First-principles data

Formula  Symmetry  Functional  Result
Ti3MoCuNi  I4/mmm  r2SCAN  cell volume (24 atoms) 347.5 Å³; volume per atom 14.48 Å³
HfNbO4  I4_1/amd  PBE  cell volume 255.7 Å³; number of atoms in the cell 24
dimanganese phosphide  Pnma  r2SCAN  cell volume 143.9 Å³; number of atoms in the cell 12
BaO4Sr  C2/m  HSE06  cell volume 183.6 Å³; number of atoms in the cell 12
Br6GeTlY  P312  PET-OMat-S (machine-learned potential)  cell volume (9 atoms) 340.3 Å³
Au2BaBi2  P2_1/m  PBEsol  cell volume (Z = 2) 279.9 Å³
MgVRh  P4/nmm  r2SCAN  cell volume 92.46 Å³; number of formula units Z 2
φ-AgIn2  I4/mcm  HSE06  cell volume 272.1 Å³; number of atoms in the cell 12; volume per atom 22.68 Å³